TiTa5C6 [C2/m, #12] by r2SCAN meta-GGA → C11 620 GPa, C12 166 GPa, C13 195 GPa, C22 620 GPa, C23 194 GPa, C33 592 GPa
Ca5Ge3O11 [P-1, #2] by r2SCAN meta-GGA → energy above the convex hull 10 meV per atom, energy of cohesion 5.53 eV atom⁻¹, density 3.80 g/cm3
HfTi3B4C2 [R3m] by r2SCAN meta-GGA → K0 252 GPa
TiV2Ni [P4mm] by r2SCAN + SOC → orbital contribution to the Ti magnetic moment with spins oriented along the c axis -0.003 Bohr magnetons, orbital magnetic moment of titanium with spins along the a axis -0.001 Bohr magnetons
La6N5F [C2/m, #12] by r2SCAN meta-GGA (remark: metallic, and in good metals electrons carry most of the heat) → B/G 1.86, longitudinal acoustic velocity 5.40 km/s, shear sound velocity 3.02 km/s, Debye velocity 3.36 km/s, Debye characteristic temperature 379 K, theoretical minimum κL 0.91 W/(m·K)
zinc-blende ZnTe(110) deposited on defect chalcopyrite ZnIn2Te4(100) by r2SCAN+rVV10 → ideal work of separation 0.114 J/m^2, shortest nearest-neighbor distance across the interface 2.93 Å, interfacial dipole shift 0.240 eV
Cr3GaTiSe8 [R3m, #160], parallel spin alignment by AM05 → cell volume per atom 21.1 Å³/atom
FePd4Au5 [C2/m, #12] by r2SCAN + SOC → magneto-crystalline anisotropy energy density K_MCA 0.47 MJ/m³, MCA energy 0.47 meV per magnetic atom, magnetic hardness parameter κ 2.64, BH_max limit 17 kJ/m³, spin-only magnetisation 0.29 T
CaAgAs [P-62m, #189], (10-11) surface plane by r2SCAN meta-GGA → surface energy γ 0.86 J/m^2
BaAl4Se7 [Pc, #7] by r2SCAN+rVV10 and r2SCAN (remark: signs depend on the cell's orientation) → piezoelectric stress coefficient e11 -0.44 C/m², piezoelectric stress coefficient e12 0.07 C/m², piezoelectric stress coefficient e13 0.17 C/m², piezoelectric stress coefficient e15 0.00 C/m², piezoelectric stress coefficient e24 -0.07 C/m², piezoelectric stress coefficient e26 -0.05 C/m²
ScPt2Ni [P4/mmm, #123] by HSE06 hybrid DFT → computed band gap Eg 0.00 eV
Nb3Ru4Zn [R-3m, #166] by PET-OMat-S (machine-learned potential) (remark: without LO-TO splitting) → ω_max(Γ) 207 cm^-1